At the DFT-r2SCAN level, Fe14NiRh (space group Cmmm) shows a nearest-neighbour spacing d(Fe–Fe) of 2.45 Å, a NN Fe–Ni separation of 2.50 Å and a NN Fe–Rh separation of 2.50 Å.
At the RPBE level, orthorhombic CuGeO3 (remark: it relaxed far from the starting structure) shows a spin contribution to the Cu magnetic moment of 0.56 μ_B.
At the DFT-HSE06 level, the Al-vacancy pair (Al_Zn–V_Te) in sphalerite ZnTe (remark: Al_Zn–v_Te can rearrange into a lower defect; shallow levels aren't counted) shows a maximum stable charge of 3 e.
At the GAM level, Cs2NaTlF6 (space group Fm-3m) shows a lowest zone-center optical phonon frequency (negative if imaginary) of 59.15 cm^-1, an average electronic part of the relative permittivity of 2.358, a n_avg (long-wavelength limit, mean over directions) of 1.536 and a signed birefringence (nε − nω) of 0.000.
According to HSE06+SOC, Sr3Si2P4 (space group C2/c) has a Seebeck coefficient S of the undoped material in its most conductive direction at 900 K of -820 μV/K, an undoped Seebeck coefficient along the second-best conducting direction at 900 K of -413 μV/K and an undoped Seebeck coefficient along the third-best conducting direction at 900 K of -232 μV/K.
At the r²SCAN+rVV10 level, CmBr3·6H2O (space group P2/c) shows a calculated Eg (direct) of 4.71 eV.
According to DFT-r2SCAN, Sc2ZrF11 (space group Ibam) has a main component Vzz of the EFG tensor at Sc of -2.97 ×10²¹ V/m², an EFG asymmetry (Sc) of 0.77, a Sc quadrupolar coupling constant CQ (absolute value) of 15.8 MHz, a highest Sc NQR frequency of 3.18 MHz, a main component Vzz of the EFG tensor at Zr of 6.73 ×10²¹ V/m² and an EFG asymmetry (Zr) of 0.46.
According to DFT-r2SCAN, PoAlGaTe4 (space group I-4) has a lowest zone-center optical phonon frequency (negative if imaginary) of 64.56 cm^-1, an average electronic part of the relative permittivity of 10.42 and a n_avg (long-wavelength limit, mean over directions) of 3.228.